First-principles data

## tetragonal BaBi4O6Br2 [I4/mmm]
r2SCAN+rVV10 results
partial DOS of Ba 5d states at EF per eV and Ba atom: 0.018
partial DOS of Bi 6s states at EF per eV and Bi atom: 0.002
partial DOS of Bi 6p states at EF per eV and Bi atom: 0.035
partial DOS of O 2p states at EF per eV and O atom: 0.18
partial DOS of Br 4p states at EF per eV and Br atom: 0.003

## trigonal HfTa3Nb2C6 [P3m1]
revTPSS results
volume per atom: 11.3 Å^3/atom

## titanium dioxide-B, nitrogen on the oxygen site, 4i site, fractional coordinates 0.26, 0, 0.15, growth regime where this defect forms most readily
r2SCAN with HSE06 band edges results
defect formation energy ΔHD,q (q = +3, EF = EV): -2.15 eV
defect formation energy ΔHD,q (q = +2, EF = EV): -0.93 eV
defect formation energy ΔHD,q (q = 0, EF = EV): 2.73 eV
defect formation energy ΔHD,q (q = -1, EF = EV): 4.26 eV

## arsenopyrite-type iridium pernitride
SevenNet-l3i5 (machine-learned potential) results
lowest zone-center optical phonon frequency (negative if imaginary): 116.3 cm^-1